DFT results

## CdCl8Mn2Sn (P2/m, no. 10)
r2SCAN+U+rVV10 results
5p orbital population per Sn atom (occupied states): 1.3
3p orbital population per Cl atom (occupied states): 5.6
barycentre of the filled part of the Cl 3p band referenced to the valence band edge Ev: -3.05 eV

## BaCa2P2 (P-3m1, no. 164)
r²SCAN results
low-frequency dielectric constant: 14

## zinc blende GeSi, (111) facet
r²SCAN results
remark: may be polar
surface energy per unit area: 1.6 J m⁻²

## AuBa2S (Pmmn, no. 59)
r2SCAN+rVV10 results
bare intraband plasma frequency ħω_p: 2.51 eV
minimum principal-axis bare plasma energy ħω_p,min: 1.52 eV
energy of the lowest plasmon mode: 1.96 eV
width of the transparent region above the plasmon frequency: 0.43 eV
fraction of incident sunlight absorbed by an opaque specimen: 65 %
VLT (10 nm film): 90 %

## beta-selenium(IV) oxide (Pmc2_1, no. 26), (110) facet, O-terminated, with SeO beneath
r2SCAN+rVV10 results
energy separation of unfilled surface states below the conduction-band bottom: 0.17 eV
half the trace of the surface stress tensor (tensile positive): 0.5 N/m

## PS2Sc4 (Cmcm, no. 63)
r²SCAN results
DOS at EF: 0.62 per eV per atom

## Se4Sn2Zn (C2, no. 5)
r2SCAN+rVV10 results
pressure coefficient of the band gap dE_g/dP: -98.4 meV/GPa
calculated hydrostatic deformation potential of the gap (dE_g/dlnV): 2.70 eV
calculated hydrostatic deformation potential of the lowest direct gap (dE/d ln V): 2.64 eV
inverse volume compressibility: 27.5 GPa

## aluminium titanate (Pbam, no. 55)
HSE06 results
calculated minimum vertical gap between the valence and conduction bands: 3.02 eV
ρ_calc: 3.31 g cm⁻³
E_compound − E_competing phases: 90 meV/atom
experimental value: Al2TiO5 (α, orthorhombic): density = 3.68 g/cm³

## CCuHf2 (Cmcm, no. 63)
r²SCAN results
ρλ figure of merit along the worst transport axis: 22.1 ×10⁻¹⁶ Ω m²

## Au3Cs4Na (Pmm2, no. 25)
r²SCAN results
DOS at EF: 0.26 per eV per atom

## Y2ScIn2 (Immm)
r²SCAN results
V/N: 28 Å³ per atom

## AmBrF (P4/nmm, no. 129)
r²SCAN results
total magnetic moment per atom: 0.0 μB/atom

## Rh(111) (Fm-3m)/YSF(0001) (P6_3/mmc) junction
r2SCAN+rVV10 results
remark: this method failed a lab check: work of separation
ideal work of separation: 0.677 J m⁻²

## RbF·H2O (Pnma), electrons
HSE06 + spin-orbit coupling results
peak τ-scaled power factor σS²/τ at room temperature: 3.0 ×10¹⁰ W/(m K² s)
peak τ-scaled power factor σS²/τ at 600 K: 8.3 ×10¹⁰ W/(m K² s)
peak τ-scaled power factor σS²/τ at 900 K: 15 ×10¹⁰ W/(m K² s)

## Cu3VO4 (I-42m), (001) surface, ending in half a plane of Cu over 2 O, from the bulk band edges
HSE06 results
CBM depth below vacuum: 3.2 eV

## vanadium phosphide (Pnma, no. 62)
r²SCAN results
wavelength of the dip in reflectivity: 400 nm
reflectance at the dip: 40 %

## Ca3Ru (Cmcm, no. 63)
r2SCAN+rVV10 results
zz component of the Ru electric-field-gradient tensor in its principal axis system: -1.79 ×10²¹ V/m²
EFG asymmetry (Ru): 0.20
unsigned quadrupole coupling constant (QCC) of Ru: 19.9 MHz
position of the highest-frequency peak in the ruthenium NQR spectrum: 5.93 MHz

## HfPt2Cu (Pmmn)
r²SCAN results
optical absorption per unit volume of a small spherical particle in water between 400 and 700 nm: 13 μm²/μm³
optical absorption per unit volume of a small spherical particle in water between 700 and 1350 nm: 5.0 μm²/μm³

## cubic ScPb2TaO6 (Fm-3m), at 3 GPa
AM05 results
hole eff. mass (directional harmonic avg.): 0.456 m_e

## Ga2Ni3PtY2 (P3m1, no. 156)
r²SCAN results
ρλ figure of merit along the worst transport axis: 19.0 ×10⁻¹⁶ Ω m²

## F9MgNi2Rb3 (P-3m1, no. 164)
r2SCAN+U results
E_hull: 1 meV/atom
ρ_calc: 4.67 g cm⁻³

## rock-salt BaO (Fm-3m)
r²SCAN results
bulk elastic modulus: 76 GPa
experimental value: bulk modulus = 68.5 GPa

## Mg4Na (Pbcm, no. 57)
r²SCAN results
formation enthalpy: 0.0 eV atom⁻¹

## Cu2Ta3TiV2 (Pmm2, no. 25)
r²SCAN results
formation enthalpy: 0.1 eV atom⁻¹

## VRh5Pt6 (Immm)
r²SCAN results
on-site magnetic moment m_V: -0.49 Bohr magnetons

## BaGe2Pd2 (P4/nmm, no. 129)
r²SCAN results
bare plasma frequency ωpl: 4.46 eV
square root of the mean-square Fermi velocity: 5.57 ×10⁵ m/s
λ × ρ0: 14.3 ×10⁻¹⁶ Ω m²
minimum plasma energy ħω_p: 2.51 eV
max. plasma freq.: 5.16 eV
resistivity–mean free path product along the best axis: 10.6 ×10⁻¹⁶ Ω m²

## RbKAuSb (Ama2)
r2SCAN-L results
hole eff. mass (directional harmonic avg.): 1.292 m_e

## BaO12Pd3Rh4 (Im-3, no. 204)
r²SCAN results
color coordinate L*: 65
a*: -4
CIELAB b*: -7
C*ab: 8

## Fe4RhTa (F-43m, no. 216)
r²SCAN results
G: 87.9 GPa
Young's modulus of elasticity: 229 GPa
Poisson's ratio ν: 0.30
ρ_calc: 10.9 g cm⁻³
inverse volume compressibility: 193 GPa
universal anisotropy factor AU: 0.17

## RhTi3 (Pm-3n, no. 223)
MS-PBEl results
average DOS within approximately ±0.2 eV of the Fermi level: 1.420 states/eV per atom

## Ir2GeSb (Pmc21)
r²SCAN results
zz component of the Ge electric-field-gradient tensor in its principal axis system: 15.8 ×10²¹ V/m²
EFG asymmetry (Ge): 0.55
unsigned quadrupole coupling constant (QCC) of Ge: 74.8 MHz
position of the highest-frequency peak in the germanium NQR spectrum: 12.2 MHz
zz component of the Sb electric-field-gradient tensor in its principal axis system: -10.4 ×10²¹ V/m²
EFG asymmetry (Sb): 0.91

## 2D heterostructure HfNCl/PtSe2
r2SCAN+rVV10 with HSE06 band edges results
band offset CBM(HfNCl) − CBM(PtSe2): 0.002 eV